crystal, space group, case, method, remark, result, expt.
CoLi7, I4/mmm, -, r2SCAN, -, min. optical phonon freq. at Γ (imag. as negative) 124.6 1/cm, -
K2PbZnCl6, R-3, -, r²SCAN shifted to the HSE06 gap+SOC, -, long-wavelength refractive index 1.86; ε_inf 3.45; 589 nm refractive index 1.92; long-wavelength birefringence 0.044; optical birefringence at 589 nm 0.049; V-number 20, -
Sr14Fe14O39, P1, -, r²SCAN+U, -, net magnetic moment μ 0.00 μB per atom, -
Zr5FeSn3, P63/mcm, -, r2SCAN, -, magnitude of the spin contribution to the iron magnetic moment in the presence of SOC 2.41 μ_B; net spin moment with SOC 1.13 μB per formula unit, -
Ga2Al2Sn, P4/mbm, -, r2SCAN, -, mean Ga Bader volume 20.9 Å^3; mean Al Bader volume 14.7 Å^3; mean Sn Bader volume 24.3 Å^3, -
Gd2S3-type scandium(III) oxide, -, -, DD-RSH-CAM, -, computed Eg 4.99 eV, Sc2O3 (Ia-3): band gap = 5.7 eV
Fm-3m Al(110) on Pn-3m Ag2O(110), -, -, r²SCAN+rVV10, this method failed a lab check: work of separation, interface separation energy 5.33 J m-2, -
LiSr2NH2, Pnma, CB electrons, r²SCAN+SOC, -, absolute Seebeck coefficient S(T = 900 K) at doping level N = 1e+18 cm⁻³ -781 μV K⁻¹; absolute Seebeck coefficient S(T = 900 K) at doping level N = 1e+19 cm⁻³ -583 μV K⁻¹; absolute Seebeck coefficient S(T = 900 K) at doping level N = 1e+20 cm⁻³ -386 μV K⁻¹; absolute Seebeck coefficient S(T = 900 K) at doping level N = 1e+21 cm⁻³ -195 μV K⁻¹, -